DFT results

formula, space group, functional, calculated band gap [eV]
Na2UBr6, P-3m1, HSE06, 2.91